First-principles data

Crystal; Symmetry; Method; Remark; Result
Zr5Ge2Sb2; Cmcm, No. 63; r2SCAN; -; cell volume V (Z = 4) 738.0 Å³
Y2Pd5Si2; P4/mmm, No. 123; r2SCAN; -; cell volume V (Z = 1) 153.5 Å³
Ti3Nb2AlRu6; C2/m, No. 12; HSE06; -; "cell volume V 348.3 Å³; number of formula units Z 2"
Sc2TiPt3; Immm, No. 71; r2SCAN; -; cell volume V (12 atoms) 210.7 Å³
KLaSn2O6; I-42m; r2SCAN+rVV10; -; cell volume V (Z = 2) 262.4 Å³
ilmenite LN; -; PBE; -; cell volume V (hexagonal axes, 30 atoms) 344.2 Å³
LaLiF4; P4/mmm, No. 123; r2SCAN; -; "cell volume V 84.18 Å³; number of atoms in the cell 6"
B6As5Sb; Pm; r2SCAN; -; "cell volume V 173.1 Å³; number of atoms in the cell 12; volume per atom 14.43 Å³"
LiV6O15; Cm, No. 8; r2SCAN; -; "cell volume V 530.2 Å³; number of atoms in the cell 44"
SnSTe; P63mc; PBE+D3(BJ); doubtful: it relaxed to a cell whose proportions differ from the given one's by over 8%; "cell volume V 152.2 Å³; number of atoms in the cell 6"
MgNi3O6; R3; r2SCAN; -; "cell volume V (hexagonal axes) 272.7 Å³; number of atoms in the cell 30"
CuAuAl2; Pmm2, No. 25; r2SCAN; -; "cell volume V 59.52 Å³; number of formula units Z 1; volume per atom 14.88 Å³"